{"formula": "B2 indium(II) telluride", "xc": "r2SCAN+rVV10", "cell volume (Z = 1) [Å³]": 56.14}
{"formula": "BiRuO3", "sg": "P4mm", "xc": "rev-vdW-DF2", "cell volume (Z = 1) [Å³]": 64.15, "volume per atom [Å³]": 12.83}
{"formula": "Ru2RhCo4", "sg": "Cm", "xc": "SevenNet-0 (machine-learned potential)", "cell volume [Å³]": 172.7, "number of atoms in the cell": 14}
{"formula": "intermetallic VPd11", "sg": "Cmmm, no. 65", "xc": "MACE-MPA-0 (machine-learned potential)", "cell volume (Z = 2) [Å³]": 364.8}
{"formula": "Be5TiN4", "sg": "Pmmn", "xc": "DFT (r2SCAN)", "cell volume (Z = 8) [Å³]": 577.6}
{"formula": "intermetallic Ru5Rh", "sg": "Pmm2, no. 25", "xc": "DFT (r2SCAN)", "cell volume [Å³]": 162.2, "number of formula units Z": 2}
{"formula": "KSr3N8", "sg": "P4/mmm", "xc": "r2SCAN+rVV10", "cell volume [Å³]": 187.0, "number of formula units Z": 1}
{"formula": "LaBiGa2O6 (lanthanum bismuth gallium oxide)", "sg": "P-3m1, no. 164", "xc": "DFT (PBE)", "cell volume (Z = 1) [Å³]": 142.4}
{"formula": "famatinite Cu3SbS4", "xc": "DFT (LDA)", "cell volume [Å³]": 298.0, "number of atoms in the cell": 16, "volume per atom [Å³]": 18.62}
{"formula": "intermetallic Ba3GaBi3", "sg": "Cmce, no. 64", "xc": "r2SCAN+rVV10", "cell volume [Å³]": 2244, "number of atoms in the cell": 56}
{"formula": "CaScAg2Pb2", "sg": "P-3m1", "xc": "DFT (r2SCAN)", "cell volume (6 atoms) [Å³]": 146.8, "volume per atom [Å³]": 24.46}
{"formula": "As4 Ga2 In5 Sb3", "sg": "R3m, no. 160", "xc": "DFT (PBEsol)", "cell volume (hexagonal axes) [Å³]": 1229, "number of formula units Z": 3, "volume per atom [Å³]": 29.26}